Computed values

compound; space group; theory; remark; formation energy [eV/atom]; measured
Mg5Ga2As6; Pbam, No. 55; r²SCAN; -; -0.54; -
cubic GaV4S8; -; GGA-PBE; -; -0.93; -
InCuHgSiS4; I-4; PET-MAD-S 1.6 (machine-learned potential); -; -0.41; -
CrPt5; P4/mmm, No. 123; GGA-PBEsol; -; -0.11; -
LuZnFeO4; R3m, No. 160; HSE; -; -2.36; -
MgHfCuZn; F-43m, No. 216; WC; -; -0.17; -
Ta3Ru4Ge; Pmmm, No. 47; r²SCAN; -; -0.35; -
ordered MgSe0.8Te0.2; I-4m2, No. 119; MS0; doubtful: it includes the strain energy of another functional's geometry; -1.30; -
Tb2YN; P-3m1, No. 164; r²SCAN; -; -0.89; -
NbNiRhAl3; I4/mmm, No. 139; r2SCAN-L; -; -0.67; -
Pr2Co2SiC; Immm, No. 71; r²SCAN; -; -0.41; -
NiSbTe3; C2/m; r2SCAN+rVV10; -; -0.10; -
CaGa2O4; Fd-3m; r²SCAN; -; -2.36; -
MnAu6Zn; C2/m, No. 12; r²SCAN; -; -0.18; -
Ti5Mn4Pt; P4/mmm; r²SCAN; -; -0.33; -
Ga5Sb3Se3; Pmm2; r2SCAN-L; -; -0.39; -
Ti2Sn3S4Se6; P3m1; GGA-PBEsol; doubtful: it includes the strain energy of another functional's geometry; -0.64; -
K2MnTiS4; Fddd, No. 70; r2SCAN+rVV10; -; -1.43; -
MgRuO4; Cmcm; r²SCAN; -; -1.53; -
InGeAsS; P63mc, No. 186; r2SCAN+rVV10; -; -0.35; -
wadsleyite (Mg2SiO4); Imma; r²SCAN; -; -3.04; formation enthalpy = -2142 kJ/mol (β, 298 K, assessed from calorimetry and phase equilibria)
NbNiGe; Pnma; GGA-PBEsol; -; -0.58; -
matlockite-type PbBrF; -; MS2; -; -1.60; -
La7BiSb2N2; I4/mmm, No. 139; r2SCAN+rVV10; -; -1.27; -
BeF2; C2/c, No. 15; r2SCAN0; -; -3.60; BeF2 (quartz type, P3121): formation enthalpy = -1026.8 kJ/mol (298 K)
SrZr4(AsO4)6; R-3, No. 148; r²SCAN; -; -2.33; -
CsVWO6; Cc, No. 9; HSE; -; -2.28; -
Y2MgIn; P4/mmm, No. 123; r²SCAN; -; -0.40; -
Mg2ZnAl; P4mm; SOGGA; -; 0.02; -
Sm2MnTiO6; P21/c; r2SCAN+U; -; -3.39; -
Pt4Zn3Al; I4/mmm; r²SCAN; -; -0.76; -
PrNiSbO6; P312, No. 149; r²SCAN; -; -1.98; -